DFT results

Ca4S3Se in P4/mmm (at 0.5 GPa) was studied in DFT-r2SCAN, where its calculated minimum vertical band gap equals 2.653 eV.